Calculated properties

Calculations on Ag2BaSiSe4 (I222, orthorhombic) with r2SCAN+rVV10 yield a net moment per formula unit of 0.00 μB.
With PBEsol, we obtain for BiMnAsO5 (P-1, triclinic) a total magnetic moment of 0.00 μB per formula unit.
Calculations on FeSc2LaO6 (R3, rhombohedral) with PBE (remark: another spin order may be lower) yield a net moment per formula unit of 5.0 μB.
With PBE+U, we obtain for MnNaAsPO7 (P1, triclinic) a total magnetic moment per formula unit of 0.00 μB.
Calculations on MnScGe (P-62m, hexagonal) with r2SCAN (remark: other calculations of this phase find no net moment) yield a total spin moment of 3.53 μB per formula unit.
With WC, we obtain for InFe6Si (R-3m, rhombohedral) (remark: another spin order may be lower) a total magnetic moment of 11.19 μB/formula unit.
With r2SCAN, we obtain for Sr7Rb34S24 (P1, triclinic) a total spin moment of 0.00 μB per formula unit.
With r2SCAN, we obtain for Ta2ThCsN5 (P4/mmm, tetragonal) a total magnetic moment of 0.00 μB/formula unit.
With HSE06, we obtain for Mn3Si (Pm-3n, cubic) (remark: other calculations of this phase find no net moment) a total magnetic moment of 11.99 μB/formula unit.
Calculations on MgSb4Te7 (P-3m1, trigonal) with r2SCAN+rVV10 yield a magnetic moment of 0.00 μB/formula unit.
Calculations on ZrLaO2N (P212121, orthorhombic) with HSE06+D3 yield a total spin moment of 0.00 μB per formula unit.
Calculations on Ir3CoFe4 (P4/mmm, tetragonal) with r2SCAN yield a magnetic moment of 0.00 μB/formula unit.